TbLiSe₂ (space group R3̄m) | DFT-r2SCAN | Bader partial charge averaged over Li sites 0.91 e | Bader partial charge averaged over Tb sites 1.88 e | Bader partial charge averaged over Se sites -1.39 e
Fr3PaSe4 (space group Cmmm) | r²SCAN+rVV10 | Bader partial charge averaged over Fr sites 0.78 e | Bader partial charge averaged over Pa sites 2.18 e | Bader partial charge averaged over Se sites -1.13 e
C₇H₆ClNS (space group P1̄) | r²SCAN+rVV10 | Bader partial charge averaged over C sites 0.05 e | Bader partial charge averaged over H sites 0.21 e | Bader partial charge averaged over N sites -1.29 e | Bader partial charge averaged over S sites -0.07 e | Bader partial charge averaged over Cl sites -0.26 e
CdMnBr4 (space group R-3m) | r²SCAN+U+rVV10 | Bader partial charge averaged over Cd sites 1.07 e | Bader partial charge averaged over Mn sites 1.36 e | Bader partial charge averaged over Br sites -0.61 e
Al₅Ni₂La (space group Immm) | DFT-r2SCAN | Bader partial charge averaged over La sites 1.44 e | Bader partial charge averaged over Ni sites -3.60 e | Bader partial charge averaged over Al sites 1.15 e
Nd2Ni7P4 (space group Pmn21) | DFT-r2SCAN | Bader partial charge averaged over Nd sites 1.58 e | Bader partial charge averaged over Ni sites -0.02 e | Bader partial charge averaged over P sites -0.76 e
Fe₄CaSr₃O₁₂ (space group Amm2) | r²SCAN+U | Bader partial charge averaged over Sr sites 1.63 e | Bader partial charge averaged over Ca sites 1.64 e | Bader partial charge averaged over Fe sites 1.97 e | Bader partial charge averaged over O sites -1.20 e
AuLa₂Sb₄ (space group P4̄m2) | r²SCAN+rVV10 | Bader partial charge averaged over La sites 1.54 e | Bader partial charge averaged over Au sites -0.94 e | Bader partial charge averaged over Sb sites -0.54 e
InSr₂BaN (space group P4/mmm) | r²SCAN+rVV10 | Bader partial charge averaged over Ba sites 1.13 e | Bader partial charge averaged over Sr sites 1.31 e | Bader partial charge averaged over In sites -1.77 e | Bader partial charge averaged over N sites -1.98 e
KLi2AsS4 (space group I-42m) | DFT-r2SCAN | Bader partial charge averaged over K sites 0.82 e | Bader partial charge averaged over Li sites 0.90 e | Bader partial charge averaged over As sites 1.23 e | Bader partial charge averaged over S sites -0.96 e
Al₂Zn₂ScAc (space group P3̄m1) | DFT-r2SCAN | Bader partial charge averaged over Ac sites 1.44 e | Bader partial charge averaged over Sc sites 1.44 e | Bader partial charge averaged over Zn sites -1.48 e | Bader partial charge averaged over Al sites 0.04 e
GaIn₆Mg₁₂ (space group R3̄) | DFT-r2SCAN | Bader partial charge averaged over Mg sites 1.23 e | Bader partial charge averaged over In sites -2.12 e | Bader partial charge averaged over Ga sites -2.03 e
PtPd₄Fe₄ (space group I4/mmm) | DFT-r2SCAN | Bader partial charge averaged over Fe sites 0.52 e | Bader partial charge averaged over Pd sites -0.37 e | Bader partial charge averaged over Pt sites -0.62 e
Mn₁₁ScB (space group P1) | DFT-r2SCAN | Bader partial charge averaged over Sc sites 1.56 e | Bader partial charge averaged over Mn sites -0.04 e | Bader partial charge averaged over B sites -1.16 e
Au₅Fe (space group P6̄2m) | DFT-r2SCAN | Bader partial charge averaged over Fe sites 0.89 e | Bader partial charge averaged over Au sites -0.18 e
KCuZrS3 (space group Cmcm) | DFT-r2SCAN | Bader partial charge averaged over K sites 0.84 e | Bader partial charge averaged over Cu sites 0.45 e | Bader partial charge averaged over Zr sites 2.17 e | Bader partial charge averaged over S sites -1.15 e
IrTa (space group Pmma) | DFT-r2SCAN | Bader partial charge averaged over Ta sites 1.32 e | Bader partial charge averaged over Ir sites -1.32 e
PaHSeI (space group R3m) | r²SCAN+rVV10 | Bader partial charge averaged over Pa sites 2.05 e | Bader partial charge averaged over H sites -0.57 e | Bader partial charge averaged over Se sites -0.97 e | Bader partial charge averaged over I sites -0.51 e
Zr₇S₁₂ (space group P1̄) | DFT-r2SCAN | Bader partial charge averaged over Zr sites 2.04 e | Bader partial charge averaged over S sites -1.19 e
Ga₄Cu₂Sr₃ (space group C2/m) | DFT-r2SCAN | Bader partial charge averaged over Sr sites 1.33 e | Bader partial charge averaged over Cu sites -0.68 e | Bader partial charge averaged over Ga sites -0.66 e
AuFeZr₃ (space group Fmmm) | DFT-r2SCAN | Bader partial charge averaged over Zr sites 1.17 e | Bader partial charge averaged over Fe sites -1.94 e | Bader partial charge averaged over Au sites -1.55 e
Cu₂P (space group Fm3̄m) | DFT-r2SCAN | Bader partial charge averaged over Cu sites 0.34 e | Bader partial charge averaged over P sites -0.68 e
CuSbSe (space group Pnma) | DFT-r2SCAN | Bader partial charge averaged over Cu sites 0.34 e | Bader partial charge averaged over Sb sites 0.30 e | Bader partial charge averaged over Se sites -0.64 e
C₁₂H₁₈Dy₂N₂NiO₂₀ (space group P1̄) | r²SCAN+U+rVV10 | Bader partial charge averaged over N sites -1.11 e | Bader partial charge averaged over H sites 0.37 e | Bader partial charge averaged over Dy sites 2.31 e | Bader partial charge averaged over Ni sites 1.31 e | Bader partial charge averaged over C sites 1.25 e | Bader partial charge averaged over O sites -1.27 e
Hf2Rh3Pt3 (space group Pmmm) | DFT-r2SCAN | Bader partial charge averaged over Hf sites 1.89 e | Bader partial charge averaged over Rh sites -0.44 e | Bader partial charge averaged over Pt sites -0.82 e
InZnRhNi (space group F4̄3m) | DFT-r2SCAN | Bader partial charge averaged over Ni sites -0.17 e | Bader partial charge averaged over Rh sites -0.75 e | Bader partial charge averaged over Zn sites 0.36 e | Bader partial charge averaged over In sites 0.57 e
CsNiI3 (space group P63/mmc) | r²SCAN+U+rVV10 | Bader partial charge averaged over Cs sites 0.84 e | Bader partial charge averaged over Ni sites 0.81 e | Bader partial charge averaged over I sites -0.55 e
Ga₃IrLa₄ (space group Pmm2) | DFT-r2SCAN | Bader partial charge averaged over La sites 1.27 e | Bader partial charge averaged over Ir sites -1.82 e | Bader partial charge averaged over Ga sites -1.08 e
PrAgAs2 (space group Pnma) | DFT-r2SCAN | Bader partial charge averaged over Pr sites 1.65 e | Bader partial charge averaged over Ag sites 0.01 e | Bader partial charge averaged over As sites -0.83 e
Al₉Fe₂Sr (space group P6/mmm) | DFT-r2SCAN | Bader partial charge averaged over Sr sites 1.37 e | Bader partial charge averaged over Fe sites -5.03 e | Bader partial charge averaged over Al sites 0.97 e
Rh₃Ta₂MgSb₃ (space group Cc) | DFT-r2SCAN | Bader partial charge averaged over Mg sites 1.63 e | Bader partial charge averaged over Ta sites 1.44 e | Bader partial charge averaged over Rh sites -1.31 e | Bader partial charge averaged over Sb sites -0.20 e
Au₄Hf₃ (space group I4/mmm) | DFT-r2SCAN | Bader partial charge averaged over Hf sites 1.37 e | Bader partial charge averaged over Au sites -1.00 e